cubic Li4Ag3CaF12 (Im-3) by HSE06 -> calculated Eg 3.1 eV
tetragonal Cu9Zn2Ge (P4/mmm) by WC -> volume 12 A^3/atom
orthorhombic Sr2GaAlSe5 (Cmc2_1), magnesium on the gallium site, under the most favorable growth conditions for the defect by r²SCAN+rVV10 with HSE06 band edges (remark: further charges may be stable) -> energy of formation for net charge +1 with the electron chemical potential at the VBM 1.32 eV, energy of formation for net charge 0 with the electron chemical potential at the VBM 1.17 eV, energy of formation for net charge -1 with the electron chemical potential at the VBM 1.56 eV
monoclinic Ba2Rh2Sn (C2/c) by r²SCAN+rVV10 -> E_f -0.5 eV atom⁻¹
monoclinic Au3GeP7 (P2_1/m) by r²SCAN -> C46 -10.7 GPa
rhombohedral NbSiC2 (R3m) by GGA-PBEsol -> ρ0λ averaged over transport directions 13.67 10⁻¹⁶ Ω m², ρλ perpendicular to the c-axis 14.58 10⁻¹⁶ Ω m², ρλ along the c-axis 12.15 10⁻¹⁶ Ω m², Hill-averaged Poisson ratio 0.327, aggregate compressional wave velocity VP 7.856 km/s, vt (polycrystal) 3.987 km/s
orthorhombic CaAu2Al (Pnma) by r²SCAN -> volume-specific absorption cross-section σ_abs/V of a small sphere in H₂O (400–700 nm) 20 μm²/μm³, volume-specific absorption cross-section σ_abs/V of a small sphere in H₂O (700–1350 nm) 4.5 μm²/μm³
α-Ga4GeO8, T/K = 300 by r²SCAN -> median mean free path of heat carriers 56 nm, median group velocity vg of the heat carriers 3.6 km/s, τ_median of heat-conducting phonons 14 ps
Au5Ge2Sb2 (C2/m) by r²SCAN -> resistivity–mean free path product along the worst axis 26.8 ×10⁻¹⁶ Ω m²
orthorhombic NbNi2Ir (Pmmn) by r²SCAN -> Nb 4d partial density of states at the Fermi level per eV per Nb atom 0.41, Ni 3d partial density of states at the Fermi level per eV per Ni atom 0.33, Ir 5d partial density of states at the Fermi level per eV per Ir atom 0.34
trigonal Pt2ZnGe2 (P-3m1) by r²SCAN -> volume 17 A^3/atom
trigonal NaRhSe2 (P-3m1) by r²SCAN -> lattice thermal conductivity (κxx + κyy + κzz)/3 at 300 K 8.830 W/(m·K), lattice thermal conductivity perpendicular to the c axis at 300 K 12.10 W/(m·K), κph ∥ c at 300 K 2.296 W/(m·K), directionally averaged lattice thermal conductivity at 300 K without isotope scattering 9.070 W/(m·K)
orthorhombic CaPt5B2 (Immm) by r²SCAN -> spectral reflectance R(λ) at 450 nm 55 %, spectral reflectance R(λ) at 550 nm 58 %, spectral reflectance R(λ) at 633 nm 60 %, spectral reflectance R(λ) at 650 nm 60 %
trigonal CoMn (P3m1), under biaxial strain of -1.2% in the (10-10) plane by PBEsol+DMFT -> maximum long-time d-shell magnetic moment in the paramagnetic phase 0.565 μ_B, max. instantaneous d moment 2.098 μ_B, mass enhancement m*/m 1.656
tetragonal SrOs2F11 (I4/mcm) by r²SCAN -> hole effective mass in the ab plane 6.5 m_e
monoclinic NH4B3O5 (C2/c) by HSE06 -> calculated Eg 7.7 eV
monoclinic Zn2Ta2O7 (C2/c) by r²SCAN -> density of states effective mass for electrons 2.2 m_e, NC (300 K) 8.2e+19 cm^-3, energy difference between the first and second conduction bands 0.23 eV, effective mass of holes 3.3 m_e, hole density-of-states effective mass 4.6 m_e, valence-band effective DOS at 300 K 2.5e+20 cm^-3
monoclinic Pd2PtI6 (C2/m) by r²SCAN+rVV10 -> E_exf per unit area 17.4 meV/Å², energy cost per atom of exfoliating a layer 125 meV atom⁻¹, monolayer IP 5.60 eV
ZrMnCo4Zn2 (R-3m) by r²SCAN -> E_f -0.1 eV atom⁻¹
CoPd3 (P4/mmm), -2% biaxial strain in the (001) plane by LDA -> volume 13 A^3/atom
triclinic C15H11N3O3 (P-1) by r²SCAN+rVV10 -> E_f 0.0 eV atom⁻¹
a-As17Sb13Te26Se44 by r²SCAN+rVV10 (remark: a learned potential made the glass) -> harmonic lattice specific heat CV at 500 K 0.255 J g⁻¹ K⁻¹, harmonic lattice specific heat CV at 600 K 0.256 J g⁻¹ K⁻¹
orthorhombic ZnSO4 (Cmcm) by r²SCAN -> magnitude of CQ(S) 1.24 MHz, highest-frequency S NQR line 0.654 MHz
orthorhombic CePtNi3Pd (Imma) by SevenNet-0 (machine-learned potential) (remark: without LO-TO splitting) -> maximum zone-center phonon frequency (no LO-TO splitting) 300 cm-1
orthorhombic SrTb2O4 (Pnma) by r²SCAN (remark: 4f moments left out) -> net magnetization 0.0 Bohr magnetons per atom
orthorhombic Ba4Cu3Au (Pmm2) by r²SCAN -> spectral reflectance R(λ) at 450 nm 41 %, spectral reflectance R(λ) at 550 nm 53 %, spectral reflectance R(λ) at 633 nm 56 %, spectral reflectance R(λ) at 650 nm 57 %
monoclinic LiC2O2 (C2/m), sulfur on the oxygen site, Wyckoff site 4h, x = 0, y = 0.26, z = 0.5, growth conditions giving the lowest defect formation energy by r²SCAN with HSE06 band edges -> energy of formation for net charge 0 with the electron chemical potential at the VBM 0.84 eV, energy of formation for net charge -1 with the electron chemical potential at the VBM 4.66 eV
orthorhombic Cs2Pt3Se4 (Fmmm) by r²SCAN and r²SCAN+rVV10 -> high-frequency dielectric constant 6.56, ionic dielectric constant ε_ion 2.47, refractive index n 2.56, birefringence magnitude 0.529, electronic zero-frequency reflectivity R(0) 0.192, electronic contribution to the polarizability 39.8 Å³ per formula unit
tetragonal RbCo2As2 (I4/mmm) by r²SCAN -> occupation n_4p per As atom 3.8, centre of gravity of the occupied As 4p states with respect to the Fermi energy -3.94 eV
cubic Co2CrAl (Fm-3m) by GGA-PBEsol -> room-temperature resistivity 120 μΩ·cm [measured: resistivity = 57 μΩ cm (L2_1, polycrystal, annealed 1100 K)]
orthorhombic Ni2Pt (Immm) by r²SCAN -> occupation n_3d per Ni atom 8.8, centre of gravity of the occupied Ni 3d states with respect to the Fermi energy -2.18 eV, occupation n_5d per Pt atom 9.0, centre of gravity of the occupied Pt 5d states with respect to the Fermi energy -3.96 eV
orthorhombic Na2RhH5 (Pnma) by HSE06 -> calculated minimum direct energy gap 4.09 eV, calculated band-gap energy (incl. SOC) 3.88 eV